At the HSE06 + spin-orbit coupling level, electrons in the conduction band of CaAl₂Sb₂O₇ [R32] shows a thermopower at 600 K for a doping level of 1e+18 cm⁻³ of -667 μV K⁻¹, a thermopower at 600 K for a doping level of 1e+19 cm⁻³ of -469 μV K⁻¹, a thermopower at 600 K for a doping level of 1e+20 cm⁻³ of -271 μV K⁻¹ and a thermopower at 600 K for a doping level of 1e+21 cm⁻³ of -84 μV K⁻¹.
According to DFT-r2SCAN, FeCoAlGe [F4̄3m] has a DOS(EF) of 0.19 per eV per atom.
According to DFT-r2SCAN, TlRu(HF₂)F₄ [P1] has an electron density-of-states effective mass of 29 m_0, an effective conduction band density of states (300 K) of 3.8e+21 cm⁻³, a CB1–CB2 separation within the CBM spin channel of 0.27 eV, an effective hole mass of 24 m_0, a hole DOS mass mdh of 15 m_0 and a valence band effective density of states Nv at room temperature of 1.5e+21 cm⁻³.
According to r2SCAN+D3(BJ), PtS₂ [P6₃mc] (+1.6% equibiaxial strain in (0001)) has a cell parameter a of 3.594 angstrom, a lattice parameter c of 10.40 angstrom, a density of 7.404 g/cm^3, a mean nearest-neighbour distance of 2.398 angstrom, a shortest S nearest-neighbour distance of 2.397 angstrom and a d_max from S to its first coordination shell of 2.399 angstrom. As measured, unstrained PtS2 (hexagonal, P-3m1) has a density of 7.66 g/cm³ (powder).
According to DFT-r2SCAN, BaSrZnGe [F4̄3m] has a Drude plasma energy ħΩ_p of 0.89 eV, a root-mean-square Fermi velocity of 3.97 ×10⁵ m/s and a product of resistivity and mean free path of 267 ×10⁻¹⁶ Ω m².
At the HSE06 + spin-orbit coupling level, hole transport in Cu₃ScS₃ [R3̄] shows a thermopower at room temperature for a doping level of 1e+18 cm⁻³ of 521 μV K⁻¹, a thermopower at room temperature for a doping level of 1e+19 cm⁻³ of 328 μV K⁻¹, a thermopower at room temperature for a doping level of 1e+20 cm⁻³ of 174 μV K⁻¹ and a thermopower at room temperature for a doping level of 1e+21 cm⁻³ of 59 μV K⁻¹.
According to DFT-r2SCAN, a GeF₃(210) slab [Fm3̄m] (F termination above F and Ge₂F₂, from the bulk band edges) has a surface IP of 8.35 eV.
According to r2SCAN shifted to the HSE06 gap, LiSm₂OsO₆ [P2₁/c] (remark: 4f levels left out) has a computed absorption edge offset above Eg of 0.26 eV, a direct absorption onset at α = 10 μm⁻¹ of 2.88 eV, an optical absorption coefficient for vertical transitions at a wavelength of 589 nm of 0.00 per μm and an ideal solar cell efficiency η (thickness L = 0.5 μm, direct absorption) of 8.2 %.
According to r2SCAN+rVV10, CaNb₂O₆(010) on top of Sr₃P₂O₈(011̄2) has an ideal work of separation of 1.29 J m-2, a shortest distance across the interface of 2.21 angstrom and an interfacial dipole of 1.50 eV.
According to r2SCAN shifted to the HSE06 gap, PbCeTeO₆ [P3̄1c] has a direct absorption onset at α = 1 μm⁻¹ of 3.24 eV, a computed absorption edge offset above Eg of 0.41 eV, a direct absorption onset at α = 10 μm⁻¹ of 3.69 eV, an optical absorption coefficient for vertical transitions at a wavelength of 589 nm of 0.00 per μm and an ideal solar cell efficiency η (thickness L = 0.5 μm, direct absorption) of 2.9 %.
At the DD-r2SCANH with spin-orbit coupling level, Ca₂In₂O₅ [Ima2] shows a computed E_gap of 3.43 eV.
According to DFT-r2SCAN, Sc3Rh7P4 [C2/m] (remark: metallic, and in good metals electrons carry most of the heat) has a B/G ratio of 2.34, a longitudinal sound velocity of 6.20 km/s, a transverse elastic wave velocity vt of 3.23 km/s, an average acoustic velocity of 3.62 km/s, a Debye temperature TD of 440 K and a lower limit of lattice thermal conductivity of 1.2 W/m-K.